DFT results

A neutral N-site vacancy (next to 2 Ga and 2 In) in monoclinic In3Ga2AlN6 (P2, #3) (24 atoms per supercell) was studied in r²SCAN, where its average outward movement of the atoms coordinating the defect site equals -0.041 Å and its largest host-atom relaxation distance equals 0.209 Å.
Within r²SCAN, a neutral Ir vacancy (5-fold site) in La2Ir3ZnGe4 (C222) (30-atom cell) is found to have an average outward movement of the atoms coordinating the defect site of -0.030 Å and a largest host-atom relaxation distance of 0.325 Å.
Within r²SCAN, a neutral Cu-on-S antisite defect in orthorhombic CuHgSI (Pna21, #33) (32 atoms per supercell) is found to have an average outward movement of the atoms coordinating the defect site of -0.382 Å and a largest host-atom relaxation distance of 1.207 Å.
Within r²SCAN, a neutral F-site vacancy in trigonal Rb2OsF6 (P-3m1, #164) (27 atoms per supercell) is found to have an average outward movement of the atoms coordinating the defect site of -0.091 Å and a largest host-atom relaxation distance of 0.362 Å.
Within r²SCAN, a neutral P-site vacancy in tetragonal PdSi3P4 (I-42m, #121) (32 atoms per supercell) is found to have an average outward movement of the atoms coordinating the defect site of -0.537 Å and a largest host-atom relaxation distance of 1.602 Å.
A neutral Y-on-Co antisite defect (next to 1 Co) in orthorhombic Y3Co3In (Cmcm, #63) (42 atoms per supercell) was studied in r²SCAN, where its average outward movement of the atoms coordinating the defect site equals 0.328 Å and its largest host-atom relaxation distance equals 0.431 Å.